1. Ni2 Si3 Zr3 [Cmcm, orthorhombic]: DFT-r2SCAN net magnetic moment 0.00 μB per formula unit
2. Al4 In1 Mn5 [P4/mmm, tetragonal]: DFT-r2SCAN (remark: another spin order may be lower) net magnetic moment 12.94 μB per formula unit
3. Al2 Mn1 O5 [Cc, monoclinic]: DFT-HSE06 (remark: the magnetic order is undecided) net magnetic moment 3.00 μB per formula unit
4. Au2 Ge2 Np1 [I4/mmm, tetragonal]: DFT-r2SCAN net magnetic moment 0.00 μB per formula unit
5. Ga1 In4 Mg10 Na5 Te20 [P21, monoclinic]: r2SCAN+rVV10 net magnetic moment 0.00 μB per formula unit
6. Ba1 Ca1 Sr1 Zn3 [Amm2, orthorhombic]: DFT-r2SCAN net magnetic moment 0.00 μB per formula unit
7. F6 Re1 Sr1 [Fm-3m, cubic]: DFT-PBEsol (remark: other calculations of this phase find no net moment) net magnetic moment 3.00 μB per formula unit
8. Nb1 Te6 Ti2 [C2/m, monoclinic]: r2SCAN+rVV10 net magnetic moment 0.00 μB per formula unit
9. titanium(II) bromide [P-3m1, trigonal]: DFT-r2SCAN (remark: in its own antiferromagnetic order) net magnetic moment 0.00 μB per formula unit
10. Hg3 Mo1 O6 [R-3, rhombohedral]: DFT-r2SCAN net magnetic moment 0.00 μB per formula unit
11. Fe2SeTe [P-3m1]: DFT-PBE (remark: another spin order may be lower) net magnetic moment 4.40 μB per formula unit
12. AgGa2As [C2]: r2SCAN+rVV10 net magnetic moment 0.00 μB per formula unit
13. As4 Nb2 Sr3 [P21/m, monoclinic]: DFT-r2SCAN (remark: the magnetic order is undecided) net magnetic moment 0.32 μB per formula unit
14. Bi17 Li1 Mg17 Na18 Rh1 [Pm, monoclinic]: r2SCAN+rVV10 net magnetic moment 0.00 μB per formula unit
15. Rh3 Si2 [P-3m1, trigonal]: DFT-r2SCAN net magnetic moment 0.00 μB per formula unit
16. KNaAl2Si2O8 [P1]: DFT-r2SCAN net magnetic moment 0.00 μB per formula unit
17. Ta2CSb2 [P-3m1]: r2SCAN+rVV10 net magnetic moment 0.00 μB per formula unit
18. Bi1 Eu1 O8 V2 [I-4m2, tetragonal]: DFT-r2SCAN net magnetic moment 0.00 μB per formula unit
19. La3MnFeS7 [P63]: DFT-r2SCAN net magnetic moment 0.00 μB per formula unit
20. Ca1 O6 Si2 Ti1 [C2/c, monoclinic]: DFT-r2SCAN net magnetic moment 0.00 μB per formula unit
21. Sn2 V1 [P6422, hexagonal]: vdW-DF2 net magnetic moment 0.37 μB per formula unit
22. Ni9 Sc2 Zn1 [P4/mmm, tetragonal]: DFT-r2SCAN net magnetic moment 2.68 μB per formula unit
23. LiSr2NF2 [Immm]: DFT-r2SCAN net magnetic moment 0.00 μB per formula unit
24. Ba2 Rb2 Sb2 Te2 Zr1 [C2/c, monoclinic]: DFT-r2SCAN net magnetic moment 0.00 μB per formula unit
25. Br4 Fe1 K1 [P4/mmm, tetragonal]: DFT-PBEsol net magnetic moment 0.00 μB per formula unit
26. Ni1 O3 Zr1 [R3c, rhombohedral]: DFT-r2SCAN net magnetic moment 0.00 μB per formula unit
27. CsCd3AlTe5 [Cm]: DFT-r2SCAN net magnetic moment 0.00 μB per formula unit
28. O4 Se1 Sn2 [P21/c, monoclinic]: r2SCAN+rVV10 net magnetic moment 0.00 μB per formula unit
29. Fe6 Ge6 Ti1 [P6/mmm, hexagonal]: DFT (LDA) (remark: other calculations of this phase find no net moment) net magnetic moment 8.32 μB per formula unit
30. O4 Sb1 Sc1 [Cmmm, orthorhombic]: DFT-PBE net magnetic moment 0.00 μB per formula unit
31. C1 F1 K1 O3 Zn1 [P-6c2, hexagonal]: r2SCAN+rVV10 net magnetic moment 0.00 μB per formula unit
32. N48 Os1 Sc16 W15 [P1, triclinic]: DFT-r2SCAN net magnetic moment 0.00 μB per formula unit